DFT results

| Compound | Symmetry | System | Method | Remark | Result |
|---|---|---|---|---|---|
| Ba2Cu(BO3)2 | C2/m | at 600 K | r2SCAN | - | median mean free path (MFP) of heat-conducting phonons 5.0 nm; median heat-carrier speed 2.4 km/s; κ-weighted median phonon relaxation time 2.2 ps |
| CoGeSe | No. 4 | - | r2SCAN | - | formation energy -0.23 eV atom⁻¹ |
| SrCaPd2Ga4 | Amm2 | - | r2SCAN | - | volume per atom 20.6 Å³ per atom |
| zirconium titanium selenide ZrTi2Se6 | No. 148 | - | optB88-vdW | - | lowest zone-center optical phonon frequency (negative if imaginary) 67.45 cm^-1 |
| VMn2Ru intermetallic | No. 216 | - | r2SCAN+SOC | - | orbital magnetic moment of vanadium with spins along the a axis -0.017 μ_B; orbital magnetic moment of ruthenium with spins along the a axis 0.025 μ_B |
| Cd4GeO8Si | No. 10 | with the lattice vectors of Cd4SnSiO8 | r2SCAN | - | conduction-band effective mass 0.18 m_e |
| double perovskite Ba2O6SbSm | - | - | HSE06 | 4f levels left out | computed Eg 5.80 eV |
| La2PdNiSb2 | P-6m2 | - | PET-OMat-S (machine-learned potential) | - | B0 77 GPa |